Simulation summary

When Zr2Ni14Si3 (R-3m) is calculated with r²SCAN, the interband ε2 (3 eV) is 11 and the interband ε2 (5 eV) is 7.5.

We ran r²SCAN on Mn2Ni9Al (P4/mmm, no. 123) and found that its interband ε2 (3 eV) is 16 and its interband ε2 (5 eV) is 6.3.

When Au3GaSi (Cmcm, no. 63) is calculated with r²SCAN, the interband ε2 (0.5 eV) is 34, the interband ε2 (0.75 eV) is 27, the interband ε2 (1 eV) is 19, the interband ε2 (1.25 eV) is 22, the interband ε2 (1.5 eV) is 17 and the interband ε2 (2 eV) is 13.

When SrZn2Ga2 (I4/mmm) is calculated with r²SCAN, the interband ε2 (3 eV) is 16 and the interband ε2 (5 eV) is 5.1.

When RaAgF6 (R-3m, no. 166) is calculated with r²SCAN, the interband ε2 (0.5 eV) is 0.05, the interband ε2 (0.75 eV) is 0.00, the interband ε2 (1 eV) is 0.00, the interband ε2 (1.25 eV) is 0.00, the interband ε2 (1.5 eV) is 0.03 and the interband ε2 (2 eV) is 0.37.

We ran r²SCAN+rVV10 on Ba4AlSb4 (P42/nmc, no. 137) and found that its interband ε2 (3 eV) is 6.9 and its interband ε2 (5 eV) is 8.3.

We ran r²SCAN on Sr2Cu4AlSi (P-3m1, no. 164) and found that its interband ε2 (3 eV) is 6.0 and its interband ε2 (5 eV) is 4.7.

When La4SiAsSe2 (P2/m, no. 10) is calculated with r²SCAN+rVV10, the interband ε2 (0.5 eV) is 1.0, the interband ε2 (0.75 eV) is 0.86, the interband ε2 (1 eV) is 2.4, the interband ε2 (1.25 eV) is 6.3, the interband ε2 (1.5 eV) is 7.1 and the interband ε2 (2 eV) is 5.5.

When La8ZnIn2 (C2/m, no. 12) is calculated with r²SCAN, the interband ε2 (3 eV) is 9.9 and the interband ε2 (5 eV) is 4.6.

We ran r²SCAN on PdAgGa4 (Fddd, no. 70) and found that its interband ε2 (0.5 eV) is 37, its interband ε2 (0.75 eV) is 25, its interband ε2 (1 eV) is 22, its interband ε2 (1.25 eV) is 24, its interband ε2 (1.5 eV) is 23 and its interband ε2 (2 eV) is 29.

When Zr8Rh (I4/mmm) is calculated with r²SCAN, the interband ε2 (0.5 eV) is 108, the interband ε2 (0.75 eV) is 76, the interband ε2 (1 eV) is 51, the interband ε2 (1.25 eV) is 30, the interband ε2 (1.5 eV) is 24 and the interband ε2 (2 eV) is 15.

When SrRhAl5 (P4/mmm) is calculated with r²SCAN, the interband ε2 (0.5 eV) is 32, the interband ε2 (0.75 eV) is 33, the interband ε2 (1 eV) is 29, the interband ε2 (1.25 eV) is 25, the interband ε2 (1.5 eV) is 23 and the interband ε2 (2 eV) is 24.

We ran r²SCAN on Sc3Rh (Pnma) and found that its interband ε2 (0.5 eV) is 57, its interband ε2 (0.75 eV) is 39, its interband ε2 (1 eV) is 31, its interband ε2 (1.25 eV) is 23, its interband ε2 (1.5 eV) is 23 and its interband ε2 (2 eV) is 18.

We ran r²SCAN on Zr2Co3Si (P63/mmc) and found that its interband ε2 (0.5 eV) is 64, its interband ε2 (0.75 eV) is 53, its interband ε2 (1 eV) is 53, its interband ε2 (1.25 eV) is 43, its interband ε2 (1.5 eV) is 39 and its interband ε2 (2 eV) is 24.

We ran r²SCAN on ScRhIrZn (Pmmm) and found that its interband ε2 (0.5 eV) is 53, its interband ε2 (0.75 eV) is 22, its interband ε2 (1 eV) is 18, its interband ε2 (1.25 eV) is 15, its interband ε2 (1.5 eV) is 16 and its interband ε2 (2 eV) is 19.

When La2SnSb (Cmcm) is calculated with r²SCAN+rVV10, the interband ε2 (3 eV) is 13 and the interband ε2 (5 eV) is 9.1.

When V2CrPd (P4/mmm, no. 123) is calculated with r²SCAN, the interband ε2 (0.5 eV) is 85, the interband ε2 (0.75 eV) is 50, the interband ε2 (1 eV) is 41, the interband ε2 (1.25 eV) is 34, the interband ε2 (1.5 eV) is 27 and the interband ε2 (2 eV) is 23.

We ran r²SCAN on Sc8PTe3Se3 (R-3m, no. 166) and found that its interband ε2 (3 eV) is 6.2 and its interband ε2 (5 eV) is 6.9.

When Mg6IrZn5 (P2/m, no. 10) is calculated with r²SCAN, the interband ε2 (3 eV) is 9.5 and the interband ε2 (5 eV) is 3.4.

When Pt6AuAl (P4/mmm, no. 123) is calculated with r²SCAN, the interband ε2 (3 eV) is 12 and the interband ε2 (5 eV) is 5.1.

When Ca4RuIr2 (C2/m, no. 12) is calculated with r²SCAN, the interband ε2 (3 eV) is 12 and the interband ε2 (5 eV) is 6.4.

When MgCu2 (P63/mmc) is calculated with r²SCAN, the interband ε2 (3 eV) is 6.0 and the interband ε2 (5 eV) is 4.2.

When Mg5Zn4Al4 (I4/m, no. 87) is calculated with r²SCAN, the interband ε2 (3 eV) is 7.6 and the interband ε2 (5 eV) is 1.8.

We ran r²SCAN on ZrCoAl3 (Pnma, no. 62) and found that its interband ε2 (3 eV) is 17 and its interband ε2 (5 eV) is 11.

We ran r²SCAN on Ba2AuSn3 (Fmmm) and found that its interband ε2 (3 eV) is 13 and its interband ε2 (5 eV) is 5.9.

When YIr3B2 (P6/mmm, no. 191) is calculated with r²SCAN, the interband ε2 (0.5 eV) is 55, the interband ε2 (0.75 eV) is 39, the interband ε2 (1 eV) is 24, the interband ε2 (1.25 eV) is 21, the interband ε2 (1.5 eV) is 19 and the interband ε2 (2 eV) is 19.

When Mg4PdIn (I4/mcm, no. 140) is calculated with r²SCAN, the interband ε2 (0.5 eV) is 62, the interband ε2 (0.75 eV) is 44, the interband ε2 (1 eV) is 55, the interband ε2 (1.25 eV) is 38, the interband ε2 (1.5 eV) is 35 and the interband ε2 (2 eV) is 11.

When YScMg2 (Fm-3m, no. 225) is calculated with r²SCAN, the interband ε2 (0.5 eV) is 39, the interband ε2 (0.75 eV) is 19, the interband ε2 (1 eV) is 15, the interband ε2 (1.25 eV) is 18, the interband ε2 (1.5 eV) is 23 and the interband ε2 (2 eV) is 14.

We ran r²SCAN on CaAuGa (Imm2) and found that its interband ε2 (3 eV) is 8.9 and its interband ε2 (5 eV) is 5.8.

We ran r²SCAN on La2In3 (Fdd2, no. 43) and found that its interband ε2 (0.5 eV) is 50, its interband ε2 (0.75 eV) is 35, its interband ε2 (1 eV) is 32, its interband ε2 (1.25 eV) is 32, its interband ε2 (1.5 eV) is 28 and its interband ε2 (2 eV) is 18.

When TiTaFeIr (F-43m, no. 216) is calculated with r²SCAN, the interband ε2 (3 eV) is 19 and the interband ε2 (5 eV) is 14.

When CrFe4Ir (F-43m, no. 216) is calculated with r²SCAN, the interband ε2 (3 eV) is 20 and the interband ε2 (5 eV) is 9.2.